Computed values

formula	space group	functional	result
RaLi2P2	No. 139	r2SCAN	hole mass (in the ab plane) 1.2 m_e; hole mass (along c) 0.34 m_e
TmKSe2	No. 166	r²SCAN+rVV10	hole mass (in the ab plane) 0.48 m_e; hole mass (along c) 3.1 m_e
C8H10F2N6O3	No. 2	r²SCAN+rVV10	hole mass (at 7° from [110]) 11 m_e; hole mass (at 29° from [1−10]) 15 m_e; hole mass (at 17° from the normal to the ab plane) 28 m_e
C2H6MgO6	No. 14	r²SCAN+rVV10	hole mass (along b) 2.9 m_e; hole mass (at 15° from a) 34 m_e; hole mass (at 15° from the normal to the ab plane) 42 m_e
In2(N2H6)F8·2H2O	No. 2	r²SCAN+rVV10	hole mass (at 12° from [111]) 6.1 m_e; hole mass (at 14° from [01−1]) 8.8 m_e; hole mass (at 26° from the normal to the bc plane) 26 m_e
CrO3	C2/c	r²SCAN+rVV10	hole mass (normal to the bc plane) 2.2 m_e; hole mass (along b) 9.6 m_e; hole mass (along c) 19 m_e
AgK2Sb	No. 63	r²SCAN+rVV10	hole mass (along c) 1.9 m_e; hole mass (along a) 1.9 m_e; hole mass (along b) 2.2 m_e
AlSeBr7	No. 7	r²SCAN+rVV10	hole mass (at 27° from [101]) 2.5 m_e; hole mass (at 15° from [10−1]) 13 m_e; hole mass (along b) 17 m_e
CsPr2Ag3Te5	Cmcm	r²SCAN+rVV10	hole mass (along a) 0.19 m_e; hole mass (along c) 0.64 m_e; hole mass (along b) 1.3 m_e
FeAsP	P2/m	r2SCAN	hole mass (at 22° from a) 0.84 m_e; hole mass (along b) 1.7 m_e; hole mass (at 19° from [101]) 1.7 m_e
CuAgBa4O6	No. 63	r2SCAN	hole mass (along c) 1.2 m_e; hole mass (along b) 1.5 m_e; hole mass (along a) 2.1 m_e
Ca2Mg5Si8O22F2	C2/m	r2SCAN	hole mass (at 27° from the normal to the ab plane) 1.7 m_e; hole mass (at 2° from [10−1]) 11 m_e
DyKP4O12	No. 15	r2SCAN	hole mass (at 3° from c) 3.3 m_e; hole mass (at 3° from the normal to the bc plane) 31 m_e
WRb2Br2F4	No. 139	r²SCAN+U+rVV10	hole mass (in the ab plane) 18 m_e; hole mass (along c) 6.5 m_e
Dy3Se4O12F	No. 186	r2SCAN	hole mass (in the ab plane) 2.2 m_e; hole mass (along c) 4.0 m_e
MgRbCsF4	No. 107	r2SCAN	hole mass (in the ab plane) 2.0 m_e; hole mass (along c) 45 m_e